Ti5N4H (R-3m) by r²SCAN with the coupling to phonons -> Sommerfeld coefficient γ in r2SCAN 25.33 mJ/(mol K²)
Lu2RuZn (P4/mmm) by r²SCAN with the coupling to phonons -> Sommerfeld coefficient γ in r2SCAN 8.68 mJ/(mol K²)